Computed values

| formula | space group | case | method | frequency at which the normalised accumulated lattice thermal conductivity for 100 nm crystallites reaches 50% [cm⁻¹] | frequency at which the normalised accumulated lattice thermal conductivity for 100 nm crystallites reaches 90% [cm⁻¹] |
|---|---|---|---|---|---|
| CrGaO3 | C2/c | T = 600 K | r2SCAN+U | 98 | 269 |
| CdKAs | P4/nmm | T = 300 K | r2SCAN+rVV10 | 47 | 128 |
| Ce2CN3Cl | Cmmm | T = 300 K | r²SCAN | 72 | 221 |
| Ca3As4 | Fdd2 | T = 300 K | r2SCAN+rVV10 | 47 | 109 |
| Ni3Zr3Sb4 | I-43d | T = 600 K | r²SCAN | 63 | 136 |
| BaFe2Se4O12 | P2/c | T = 300 K | r2SCAN+U | 54 | 246 |
| GaMnLa3Se7 | P63 | T = 300 K | r2SCAN+rVV10 | 35 | 100 |
| ZnNaHP2O7 | P-1 | T = 300 K | r²SCAN | 62 | 274 |
| UNa4O5 | I4/m | T = 600 K | r²SCAN | 72 | 494 |
| CuYSe2 | P3m1 | T = 300 K | r²SCAN | 45 | 93 |
| La3AgSiS7 | P63 | at 600 K | r²SCAN | 46 | 100 |
| TlRbO2 | R-3m | T = 300 K | r²SCAN | 77 | 211 |
| Cs2MgH4 | I4/mmm | at 300 K | r²SCAN | 47 | 193 |
| AlInSr2O5 | Cmc21 | T = 300 K | r²SCAN | 91 | 287 |
| CrY6Si2S14 | P1 | T = 600 K | r²SCAN | 46 | 117 |
| AlZn2CuTe4 | I-42m | T = 300 K | r2SCAN+rVV10 | 48 | 97 |
| Cr4FeAgSe8 | F-43m | T = 300 K | r²SCAN | 49 | 124 |
| VAg3SeS3 | R3m | T = 300 K | r2SCAN+rVV10 | 23 | 53 |